Compound, Symmetry, System, Functional, Binding energy of the lowest Q = 0 exciton [eV], Lowest dipole-allowed exciton energy [eV], Refractive index at 589 nm including excitonic effects, measured
BeO, F-43m, at 2 GPa, HSE06+BSE, 0.634, 8.941, 1.820, "BeO (phase not stated) at ambient pressure: refractive index 1.73 (single crystal, median index); BeO (wurtzite, P63mc) at ambient pressure: exciton binding energy 0.175 eV"